Simulation summary

Task: estimate the r2SCAN result for CoIr6Pt [C2/m].
Answer: site-resolved magnetic moment (Co) 2.03 μ_B

Q: What does HSE06 with spin–orbit coupling give for p-type transport in ZnIr₂Se₄ [Fd3̄m]?
A: The maximum S²σ/τ at 300 K is 26 ×10¹⁰ W/(m K² s), the maximum S²σ/τ at 600 K is 38 ×10¹⁰ W/(m K² s) and the maximum S²σ/τ at 900 K is 42 ×10¹⁰ W/(m K² s).